First-principles data

[r2SCAN] monoclinic CaMg3Se4 [#8], P = 2 GPa: longest distance from Mg to its first shell of neighbours = 2.780 Å, change in volume = -10.76 %
[r2SCAN with HSE06 band edges] columbite-type zinc metavanadate, Ni substituting for Zn (Ni_Zn), growth conditions giving the lowest defect formation energy: formation energy with Fermi level at valence band top (charge +2) = -1.93 eV, formation energy with Fermi level at valence band top (charge +1) = -1.05 eV, formation energy with Fermi level at valence band top (charge 0) = -0.02 eV
[r2SCAN] cubic Cd3ZnS4 [#215], P = 1.5 GPa: lattice constant a = 5.715 Å, density = 4.723 g/cm³, mean distance to the nearest neighbour = 2.407 Å, shortest distance from Zn to its first shell of neighbours = 2.337 Å, longest distance from Zn to its first shell of neighbours = 2.337 Å, change in volume = -2.161 %
[HSE06] tetragonal TaCo2 [#139]: net moment = 1.10 μB per atom
[r2SCAN] Ag6ZnGa2 [C2/m]: field gradient Vzz (Zn) = 1.09 ×10²¹ V/m², field gradient's asymmetry (Zn) = 0.54, quadrupole coupling size (Zn) = 3.21 MHz, highest NQR line (Zn) = 0.916 MHz, field gradient Vzz (Ga) = -1.68 ×10²¹ V/m², field gradient's asymmetry (Ga) = 0.18
[r2SCAN] SrSO3 [P21/m], at 300 K: lattice thermal conductivity within one 100 nm grain (a) = 2.5 W/(m K), lattice thermal conductivity within one 100 nm grain (b) = 2.1 W/(m K), lattice thermal conductivity within one 100 nm grain (c) = 1.7 W/(m K)
[HSE06] wurtzite AlN [P63mc], Ge on Al's site next to Zr on Al's site: binding energy (positive if they attract) (Ge_Al(+1) + Zr_Al(+1) → Ge_Al–Zr_Al(+2)) = -0.55 eV, binding energy (positive if they attract) (Ge_Al(-1) + Zr_Al(+1) → Ge_Al–Zr_Al(0)) = 1.20 eV, binding energy (positive if they attract) (Ge_Al(-1) + Zr_Al(0) → Ge_Al–Zr_Al(-1)) = 1.30 eV
[r2SCAN+SOC] tetragonal ScNbV2P2 [#107]: density of states within about 0.2 eV of the Fermi level = 0.557 states/eV per atom
[r2SCAN+rVV10] triclinic NaOs2Br8 [#2]: sizes of spin moments (with spin-orbit coupling, Os) = 0.25 μB
[r2SCAN] orthorhombic Mg3Pd4Ga4 [#71]: colour CIELAB (L*) = 88, colour CIELAB (a*) = -1, colour CIELAB (b*) = 8, colour CIELAB (C*) = 8
[r2SCAN] triclinic Ba8Al10O5(BO3)12 [#2], excess electron self-trapped as a small polaron: trapping energy = 0.33 eV, level below conduction band = 2.52 eV, distortion energy = 2.19 eV
[HSE06] rhombohedral InFeB2O6 [#148], uniaxial strain ε = -2% along [11-20] (remark: not the ground state; without LO-TO splitting): top optical phonon = 1274 cm⁻¹
[r2SCAN] monoclinic In5P3Te3 [#7]: computed band gap = 0.26 eV
[r2SCAN shifted to the HSE06 gap] tetragonal terbium digermanate (remark: 4f levels left out): onset of direct absorption at 1 per μm = 5.77 eV, computed onset above band gap = 0.02 eV, onset of direct absorption at 10 per μm = 6.66 eV, direct absorption at 589 nm = 0.00 per μm, efficiency of an ideal solar cell 0.5 μm thick by direct absorption = 0.0 %
[HSE06] BaAu3Si [R3m]: lowest optical phonon at the zone centre (negative if imaginary) = 34.86 cm⁻¹
[r2SCAN+rVV10 shifted to the HSE06 gap] tetragonal ErMo(CN)8·4H2O [#129]: refractive index at long wavelengths = 1.69, electronic permittivity = 2.85, refractive index at 589 nm = 1.75, birefringence at long wavelengths = 0.008, birefringence at 589 nm = 0.041, onset of direct absorption at 1 per μm = 2.40 eV
[HSE06] trigonal Re2MoSe4Te2 [#156]: computed band gap = 0.00 eV
[rVV10] monoclinic Zr2SSe2Te [#6]: energy of formation = -1.28 eV per atom
[r2SCAN+U] hexagonal titanium(II) oxide [#194]: largest atomic moment = 0.78 μB, magnetisation = 0.00 T, lead of parallel spins over the best other order = -34 meV per magnetic atom
[HSE06] monoclinic RbICl6 [#15]: computed band gap = 2.87 eV
[HSE06] tetragonal RuIrNi4Al2C [#99], superlattice with a 1 + 1 repeat (remark: doubtful: it includes the strain energy of another functional's geometry): energy of formation = -0.38 eV per atom
[QSGW] WO3 [P4/nmm], +4.5% shear strain between [001] and [110]: computed smallest direct gap = 2.367 eV [expt.: unstrained WO3 (P21/c): smallest direct gap 3.5 eV (direct optical gap, photoelectrochemical)]
[r2SCAN+rVV10] BaLaMnSe4 [Cmcm]: resistivity times mean free path along worst axis = 197 ×10⁻¹⁶ Ω m², spin polarisation of current = 100 %
[r2SCAN] monoclinic CsAuSiS3 [#12]: r2SCAN gap without the coupling = 2.26 eV
[r2SCAN] rhombohedral CaCu4P2 [#166]: volume = 14.7 Å³ per atom
[vdW-DF3-opt2] cubic mercury(II) telluride [#216]: lattice constant a = 6.577 Å [expt.: a = 6.43 Å (300 K)]
[r2SCAN] tetragonal La2Pd3CuGa4 [#115]: elastic constant (C11) = 152 GPa, elastic constant (C12) = 67.5 GPa, elastic constant (C13) = 92.7 GPa, elastic constant (C33) = 129 GPa, elastic constant (C44) = 15.9 GPa, elastic constant (C66) = 0.4 GPa
[optB88-vdW] cubic Lu4Se3S [#221], neutral S-on-Se antisite (S_Se), 32-atom supercell, elemental reference states (remark: doubtful: it includes the strain energy of another functional's geometry): defect formation energy = -1.16 eV
[rVV10] tetragonal Ag2WSe4 [#121], nanosheet, 2L: cleavage energy = 0.40 J/m²
[r2SCAN] LaNi10Si2 [P4/nmm]: field gradient Vzz (La) = 0.97 ×10²¹ V/m², field gradient's asymmetry (La) = 0.00, quadrupole coupling size (La) = 4.85 MHz, highest NQR line (La) = 1.04 MHz, field gradient Vzz (Si) = -2.95 ×10²¹ V/m², field gradient's asymmetry (Si) = 0.28
[r2SCAN+rVV10] a-Si-O-N (N/(N+O) = 0.18) (remark: a learned potential made the glass): density = 2.42 g/cm³
[r2SCAN] Y8Pt3Se4S [R-3m]: mean Bader basin volume (Y) = 15.6 Å³, mean Bader basin volume (Pt) = 34.6 Å³, mean Bader basin volume (Se) = 32.6 Å³, mean Bader basin volume (S) = 28.8 Å³